Al4Au4Se7Te [Pm, no. 6] / PBEsol / volume of the unit cell 412.6 Å³ / number of formula units Z 1
Ni2Se2Tl [I4/mmm, no. 139] / MACE-MPA-0 (machine-learned potential) / volume of the unit cell 202.2 Å³ / number of atoms in the cell 10